Computed values

[r2SCAN+rVV10] Ca5Bi2Sb2 in Cmce: cell volume = 1116 Å³, number of formula units Z = 4, volume per atom = 31.01 Å³
[r2SCAN+D3(BJ)] CaAuAgGe2 in F222: cell volume = 398.1 Å³, number of formula units Z = 4, volume per atom = 19.90 Å³
[DFT-r2SCAN] CuZn2AlS4 in I-42m: cell volume = 303.5 Å³, number of atoms in the cell = 16
[DFT-PBEsol] Sr2Os4GeP3 in Amm2: cell volume = 356.3 Å³, number of formula units Z = 2
[r2SCAN+SOC] YZnSn2 in P4/nmm: cell volume (8 atoms) = 185.9 Å³
[DFT-r2SCAN] ScHf2N3 in P-3m1: cell volume (6 atoms) = 69.06 Å³, volume per atom = 11.51 Å³
[DFT-PBEsol] Zr4FePdP2 in Pm: cell volume = 135.6 Å³, number of atoms in the cell = 8, volume per atom = 16.95 Å³
[DFT-r2SCAN] ordered TiGa0.5Al0.5 in P4/mmm: cell volume = 62.84 Å³, number of atoms in the cell = 4, volume per atom = 15.71 Å³